Simulation summary

We ran HSEsol on W2Re (space group Cmmm) and found that its unit cell volume (12 atoms) is 181.8 Å³.

When Nb3SnO6 (space group P6322) is calculated with MACE-MPA-0 (machine-learned potential), the unit cell volume (20 atoms) is 292.0 Å³ and the volume per atom is 14.60 Å³.

We ran r2SCAN on cubic Sn₃ScGe₄ (space group #221) and found that its unit cell volume (8 atoms) is 185.7 Å³ and its volume per atom is 23.21 Å³.

We ran r2SCAN on rhombohedral ZnHg₂BeTe₄ (space group #160) and found that its unit cell volume (hexagonal axes) is 730.1 Å³ and its number of atoms in the cell is 24.

We ran r2SCAN on Li2CdGe (space group P4/nmm) and found that its unit cell volume is 132.7 Å³ and its number of atoms in the cell is 8.

We ran r2SCAN on Mg2Hg3OTe4 (space group R3m) and found that its unit cell volume (hexagonal axes, Z = 3) is 929.3 Å³.

We ran HSE06 on cubic HgRa₂SeO₆ (space group #225) and found that its unit cell volume is 581.9 Å³, its number of atoms in the cell is 40 and its volume per atom is 14.55 Å³.

We ran HSE06 on orthorhombic BiAg₆Sb (space group #25) and found that its unit cell volume (8 atoms) is 161.6 Å³ and its volume per atom is 20.20 Å³.

When La2PdPtGe4Si2 (space group P4mm) is calculated with PBEsol, the unit cell volume (10 atoms) is 191.1 Å³ and the volume per atom is 19.11 Å³.

When V4C3O (space group Cmmm) is calculated with HSE06, the unit cell volume is 141.3 Å³, the number of formula units Z is 2 and the volume per atom is 8.828 Å³.

We ran N12 on monoclinic ordered InP₀.₃₇₅Sb₀.₆₂₅ (space group #8) and found that its unit cell volume (32 atoms) is 986.7 Å³.

When Te5O4F22 (space group I4/mmm) is calculated with r2SCAN, the unit cell volume (Z = 2) is 1309 Å³ and the volume per atom is 21.11 Å³.

When monoclinic Ca₃SrCl₄Br₄ (space group #8) is calculated with optB88-vdW, the unit cell volume is 699.7 Å³ and the number of formula units Z is 2.

When tetragonal Hg₂GeSiAs₄ (space group #121) is calculated with PET-MAD-S 1.6 (machine-learned potential), the unit cell volume (16 atoms) is 398.9 Å³.

When orthorhombic Pd₃NiO₆ (space group #26) is calculated with r2SCAN+U, the unit cell volume is 220.0 Å³ and the number of atoms in the cell is 20.

When CaAg2Se2 (space group P-3m1) is calculated with PBEsol, the unit cell volume is 111.0 Å³ and the number of formula units Z is 1.

We ran CHGNet 0.3.0 (machine-learned potential) on orthorhombic SnHfO₄ (space group #65) and found that its unit cell volume is 152.1 Å³ and its number of atoms in the cell is 12.

When tetragonal Mg₂CdSeTe₂ (space group #119) is calculated with PBEsol, the unit cell volume (Z = 2) is 372.8 Å³.

We ran r2SCAN on trigonal Ni₃Cu₃SeS₅ (space group #156) and found that its unit cell volume (12 atoms) is 193.3 Å³.

We ran PBEsol on fcc Cd and found that its unit cell volume (4 atoms) is 83.86 Å³.

When alpha-WO₃ (space group #129) is calculated with r2SCAN, the unit cell volume (8 atoms) is 111.5 Å³.

When hexagonal Pt₇Si₄ (space group #187) is calculated with WC, the unit cell volume (11 atoms) is 170.0 Å³.

When chalcopyrite InLiTe₂ (space group #122) is calculated with PBEsol, the unit cell volume is 518.3 Å³ and the number of formula units Z is 4.

We ran r2SCAN on rhombohedral Ru₃SrO₁₂ (space group #161) and found that its unit cell volume (hexagonal axes) is 1905 Å³ and its number of atoms in the cell is 96.

We ran PET-OMat-S (machine-learned potential) on LaNiBi (space group P63/mmc) and found that its unit cell volume (6 atoms) is 150.7 Å³.

When trigonal Ir₂MoSi₂ (space group #164) is calculated with r2SCAN, the unit cell volume is 73.56 Å³ and the number of formula units Z is 1.

We ran r2SCAN+rVV10 on orthorhombic Cd₂Sr₂KSb₃ (space group #62) and found that its unit cell volume is 1006 Å³ and its number of atoms in the cell is 32.

We ran HSE06+D3 on HfW2O8 (space group P-3m1) and found that its unit cell volume (Z = 1) is 183.4 Å³.

We ran r2SCAN on orthorhombic Zn₃MgS₄ (space group #38) and found that its unit cell volume is 325.2 Å³, its number of formula units Z is 2 and its volume per atom is 20.32 Å³.

When orthorhombic In₂Al₂PAsSb₂ (space group #42) is calculated with HSE06, the unit cell volume is 892.9 Å³, the number of atoms in the cell is 32 and the volume per atom is 27.90 Å³.

When AuGaSeTe (space group R3m) is calculated with rVV10, the unit cell volume (hexagonal axes, Z = 6) is 656.4 Å³ and the volume per atom is 27.35 Å³.

When tetragonal Ga₃Cu (space group #136) is calculated with PET-OMat-S (machine-learned potential), the unit cell volume is 290.9 Å³ and the number of formula units Z is 4.